## cubic Ta2VW (space group Fm-3m)
r2SCAN meta-GGA results
unscreened free-electron (Drude) plasma energy: 4.99 eV
position of the lowest plasmon resonance: 15.02 eV
absorptance averaged over the solar spectrum in the opaque limit: 39 %
luminous transmittance T_lum for a 10 nm thin film: 25 %
mean interband ε″ (800–2500 nm): 46

## tetragonal Hg2AuInS4 (space group I-42m)
r2SCAN+rVV10 results
indium 5p occupation number per atom: 1.5
sulfur 3p occupation number per atom: 4.8
occupied S 3p band center relative to the Fermi level: -3.46 eV

## Ni6AlGe (space group P4/mmm)
r2SCAN meta-GGA results
saturation magnetization: 0.17 T
spin polarization ratio at the Fermi level: -73 %

## orthorhombic ScSbO4 (space group Cmmm), -3% biaxial strain in the (010) plane
r2SCAN0 results
calculated energy band gap: 5.24 eV

## TeO3 (11-20) (R-3c) with a ZrO2 (110) (P21/c) overlayer
r2SCAN+rVV10 with HSE06 band edges results
hole barrier from ZrO2 into TeO3: 0.439 eV
electron barrier from TeO3 into ZrO2: 2.49 eV

## tetragonal CeYAsO2 (space group I4mm), 1s core orbital of oxygen, reference: IrO2, in space group 136
r2SCAN meta-GGA results
core-electron binding energy (CEBE) measured from the VB top: 529.50 eV
core-level ΔE_b: -0.50 eV
initial-state contribution to the core-level shift: -1.17 eV
final-state screening contribution to the chemical shift: 0.68 eV

## tetragonal CuAg4Zn5 (space group P4/mmm)
r2SCAN meta-GGA results
Drude plasma frequency: 8.78 eV
Fermi velocity v_F (rms): 13.8 ×10⁵ m/s
ρ_0 × λ: 9.00 ×10⁻¹⁶ Ω m²
minimum unscreened plasma frequency: 8.48 eV
maximum plasma frequency: 8.92 eV
resistivity × MFP along the best axis: 8.49 ×10⁻¹⁶ Ω m²

## tetragonal LaSi2NbO8 (space group I-4)
PET-OMat-S+D3(BJ) (machine-learned potential) results
c44: 37.69 GPa
Poisson's ratio (Hill): 0.349
polycrystalline longitudinal sound velocity: 7.277 km/s
transverse elastic wave velocity in the polycrystal: 3.507 km/s
Θ_D (elastic): 531.2 K

## orthorhombic NaHgOsO4 (space group Cmcm)
HSE06 hybrid DFT results
calculated energy band gap: 1.53 eV

## amorphous silicon aluminum tantalum oxide (Si0.63Al0.21Ta0.16O1.975)
r2SCAN meta-GGA results
remark: a learned potential made the glass
ΔE_f: -2.934 eV atom⁻¹

## film of crystalline Al on a-HfSiO4
r2SCAN meta-GGA results
remark: a learned potential made the glass; this method failed its lab check
metal gate effective work function: 4.092 eV

## LiTlOsBr6 (space group P-31c)
r2SCAN+rVV10 results
m_e* in the ab plane: 14 m₀
electron effective mass along [001]: 39 m₀